Computed values

| formula | space group | case | functional | result |
|---|---|---|---|---|
| Rh3V | Pm-3m | uniaxial strain ε = +0.75% along [111] | MACE-MPA-0 (machine-learned potential) | lowest q = 0 optical phonon frequency ν_opt (minus sign if imaginary) 115.3 1/cm |
| Co3Ge2La | P6_3/mmc | - | DFT (r2SCAN) | magnitude of the Ge quadrupole coupling constant 11.0 MHz; highest Ge NQR frequency 1.83 MHz |
| Cu2MnSnTeSe3 | Cm | - | DFT-PBEsol | lowest q = 0 optical phonon frequency ν_opt (minus sign if imaginary) 50.39 1/cm |
| Hf3MnSe8 | R-3m | - | r²SCAN+rVV10 | magnitude of the Hf quadrupole coupling constant 423 MHz; highest Hf NQR frequency 85.8 MHz |